DFT results

At the r2SCAN meta-GGA level, WFeB in Pnma, no. 62 shows a pressure derivative of the highest mode frequency of 3.5 cm-1/GPa, a Grüneisen parameter of the highest-frequency mode of 1.76, a min. Grüneisen γ (modes ≥ 50 cm-1) of 1.04 and a B0 of 284 GPa.
At the r2SCAN meta-GGA level, Ba₇Ta₃O₁₅ in P1, no. 1 shows an E_above_hull of 21 meV/atom, a cohesive energy per atom of 6.36 eV per atom, a crystallographic density Dx of 6.97 g/cm³ and a heat of formation with spin-orbit effects included of -3.124 eV per atom.